Calculated properties

| formula | symmetry | method | result |
|---|---|---|---|
| MoN | No. 186 | MACE-MPA-0 (machine-learned potential) | volume of the conventional unit cell 48.07 Å³; number of atoms in the cell 4; volume per atom 12.02 Å³ |
| Mg3SnO | Pm-3m | DFT (PBEsol) | volume of the conventional unit cell 81.91 Å³; number of atoms in the cell 5 |
| Ca3SiSe5 | No. 31 | r2SCAN meta-GGA | volume of the conventional unit cell (Z = 8) 2012 Å³ |
| hexagonal YSi2 | - | vdW-DF3-opt2 | volume of the conventional unit cell (Z = 1) 56.79 Å³; volume per atom 18.93 Å³ |